With r2SCAN+rVV10, we obtain for Ba₂CuSb₂ [No. 12] a C44 of 27.8 GPa, a C55 of 30.3 GPa, a C66 of 19.2 GPa, a C15 of -5.2 GPa, a C25 of 1.4 GPa and a C35 of -1.9 GPa.

With r2SCAN+rVV10, we obtain for BiCdSb [No. 5] a C46 of 2.7 GPa.

With r2SCAN+rVV10, we obtain for wurtzite Ge₀.₅Si₀.₅(0001) surface [No. 186] (remark: may be polar) a surface energy per unit area of 1.8 J/m².

With WC, we obtain for Ag₂BPd₆(111) surface [No. 225] (18.5 Å slab) a vacuum work function of 4.9 eV.

Calculations on IrNiSrZn [No. 160] with r2SCAN yield a Fermi-level DOS projected onto Sr 4d orbitals (per eV per Sr atom) of 0.22, a Fermi-level DOS projected onto Ni 3d orbitals (per eV per Ni atom) of 0.79, a Fermi-level DOS projected onto Ir 5d orbitals (per eV per Ir atom) of 0.63 and a Fermi-level DOS projected onto Zn 3d orbitals (per eV per Zn atom) of 0.017.

Calculations on Bi substituting for Sb in Ca₂Pd₆Sb₃ [No. 157] (site fraction 1/9) with r2SCAN+SOC (remark: doubtful: it includes the strain energy of another functional's geometry) yield a substitution energy of 0.9 eV.

With HSE06, we obtain for BaPdSn₂ [No. 166] (remark: without LO-TO splitting) a highest-frequency Γ mode without LO–TO splitting of 156 cm⁻¹.

With MS-B86bl, we obtain for CaAg5 [P6/mmm] an E_f of -0.2 eV/atom.

With r2SCAN+rVV10, we obtain for C₁₄H₁₀Cl₂Cu₂N₄ [No. 14] a hull distance of 289 meV atom⁻¹, a cohesive energy of 5.05 eV/atom and a crystal density of 2.10 g/cc.

With r2SCAN, we obtain for Na₂S₄O₆·2H₂O [No. 5] a rigidity modulus of 9.8 GPa, a Young's modulus (Y) of 25.2 GPa, a ν of 0.28, a crystal density of 2.12 g/cc, an incompressibility K of 16.3 GPa and a Ranganathan–Ostoja-Starzewski anisotropy index of 1.6.

Calculations on Br₆In₂LaRb [No. 146] with HSE06 yield a calculated E_gap of 3.9 eV.

Calculations on Ni on Sn's site in Mg2SnGeN4 [Pmn21] (in equilibrium with the phases into which the crystal would decompose) with r2SCAN with HSE06 band edges yield a ΔHf (EF = E_VBM + Eg/2) of 3.55 eV.

With PBEsol+DMFT, we obtain for Ge₂MoPt₂Si(010) surface [No. 26] (9.3 Å slab) a largest local d moment surviving at long times in the paramagnet of 0.388 μB, a largest instantaneous d-shell magnetic moment of 1.813 μB and a quasiparticle mass enhancement of 1.216.

Calculations on a neutral Te interstitial in ZrPtSe2Te2 [P-3m1] (24-atom cell) with r2SCAN+rVV10 yield a density of states N(E) averaged over approximately EF ± 0.4 eV of 0.363 states/eV per atom.

With r2SCAN+SOC, we obtain for AgS₄V₂ [No. 12] an orbital magnetic moment of silver with spins along [0.14 0 1] of 0.003 μB, an orbital magnetic moment of vanadium with spins along [0.14 0 1] of -0.023 μB, a m_orb(Ag) for M ∥ b of 0.004 μB and a m_orb(V) for M ∥ b of -0.020 μB.

Calculations on a SrRuO₃(010) contact to ZnSe(100) with r2SCAN+rVV10 with HSE06 band edges (remark: this method failed a lab check: a barrier's change between two metals on one substrate) yield an n-type Schottky barrier height of 0.81 eV and a p-type Schottky barrier height of 1.53 eV.